Calculated properties

Compound & Space group & Functional & Remark & Result \\
\hline
211 MAX phase Cr2AlC & - & rVV10 & in its own antiferromagnetic order & total magnetic moment 0.00 μB per formula unit \\
Ti8Sb & R-3 & r2SCAN & - & net moment 6.67 μB/formula unit \\
RbNiPbF7 & Cmcm & PBE+U & - & total magnetic moment 0.00 μB per formula unit \\
BaSrCe2O6 & P21/m & r2SCAN & - & magnetic moment 0.00 μB/formula unit \\